First-principles data

Crystal & Space group & System & Method & Remark & Result \\
\hline
monoclinic ordered Rb0.5K0.5Cl3 & P2/m & - & r²SCAN + SOC & - & r2SCAN gap with the coupling 2.65 eV \\
C8H14O4 & P1 & at 1 GPa & HSE06+BSE & - & binding energy of the lowest direct exciton 3.928 eV; energy of the lowest bright exciton 5.937 eV; refractive index at 589 nm with excitons 1.679 \\
inverse spinel Mg2TiO4 & Imma & - & HSE06 & - & computed least direct gap 4.40 eV; computed band gap with spin-orbit coupling 4.36 eV \\
cubic Ir-Bi compound IrBi3 & Im-3 & - & r²SCAN+rVV10 & - & volume 28 Å³ per atom \\
rhombohedral Ba-Pt-Zn compound Ba3Pt8Zn & R3m & - & r2SCAN & - & electrons per atom (filled shells, Ba 5p) 6.0; band centre from the Fermi level (filled shells, Ba 5p) -12.94 eV; electrons per atom (filled shells, Pt 5d) 9.1; band centre from the Fermi level (filled shells, Pt 5d) -2.78 eV; electrons per atom (filled shells, Zn 3d) 10; band centre from the Fermi level (filled shells, Zn 3d) -6.99 eV \\
SrNi3(CO3)4 & R32 & - & r²SCAN+U & - & hole mass (in the ab plane) 2.2 m_e; hole mass (along c) 5.7 m_e \\
rhombohedral calcium nickel palladium oxide (Ca2NiPdO6) & R-3 & 100% unlike-species pairs, R-3 ordering & HSE06 & - & formation energy -1.5 eV per atom \\
monoclinic Hf3SnSe6Te2 & Cm & - & HSE06+D3(BJ) & doubtful: it includes the strain energy of another functional's geometry & formation energy -1.1 eV per atom \\